r²SCANh gives trisodium phosphide (Na3P) (Fm-3m) a unit-cell volume (16 atoms) of 329.8 Å³.
DFT (r2SCAN) gives Ca(SCN)2 (P-4m2) a unit-cell volume (Z = 1) of 129.2 Å³.
r²SCAN+rVV10 predicts that Sn2BiTe (R-3m) has a unit-cell volume (hexagonal axes, Z = 3) of 371.0 Å³.
r²SCAN+rVV10 gives ThNH (P42/mmc) a unit-cell volume (Z = 4) of 174.6 Å³ and a volume per atom of 14.55 Å³.
r²SCANh predicts that Ga2SeS2 (Imm2) has a unit-cell volume (Z = 2) of 228.6 Å³.
DFT (LDA) gives Pb2ZnSnS4 (R-3m) a unit-cell volume (hexagonal axes) of 521.2 Å³ and a number of formula units Z of 3.
GFN1-xTB (tight binding) predicts that Ge4Si (C2/m) has a unit-cell volume of 477.0 Å³ and a number of formula units Z of 4.
DFT-PBE gives GdSc3O6 (Cm) a unit-cell volume (Z = 2) of 287.7 Å³ and a volume per atom of 14.38 Å³.